DFT results

formula  symmetry  method  result
Ni10Au2In3Co  Pmmm  r²SCAN  cell volume V 210.0 Å³; number of formula units Z 1
MoCs3O3Cl3  R3  PBEsol  cell volume V (hexagonal axes) 814.6 Å³; number of formula units Z 3